Simulation summary

Q: What does r2SCAN give for the silver gold tin oxide Ag5Au3Sn4O12 in P-62m?
A: The net moment per formula unit is 0.00 μB.

Q: What does r2SCAN give for the gallium bismuth antimonide Ga4BiSb3 in P-43m?
A: The net moment per formula unit is 0.00 μB.